With DFT-PBEsol, we obtain for CGe5 (space group I-4m2) a unit cell volume (Z = 2) of 225.3 Å³.

Calculations on GaIn2P2As (space group Cm) with DFT-r2SCAN yield a unit-cell volume (Z = 4) of 592.4 Å³.

With r2SCAN+SOC, we obtain for Rh9Sb2Ti (space group P-3m1) a unit cell volume (12 atoms) of 176.8 Å³ and a volume per atom of 14.74 Å³.

Calculations on IrSbTe4 (space group P-3m1) with r2SCAN+rVV10 yield a cell volume of 332.4 Å³ and a number of atoms in the cell of 12.

Calculations on GeO4Si (space group Pmn2_1) with SevenNet-0 (machine-learned potential) yield a cell volume of 106.3 Å³ and a number of formula units Z of 2.

With HSEsol, we obtain for Fe3Sn (space group P63/mmc) (remark: doubtful) a unit cell volume of 113.4 Å³ and a number of atoms in the cell of 8.

Calculations on CeF6NaSr (space group P3) with r2SCAN+U yield a unit cell volume (9 atoms) of 125.5 Å³.

Calculations on Cr2F6K (space group P2_1/c) with DFT-HSE06 yield a unit cell volume (Z = 4) of 522.7 Å³.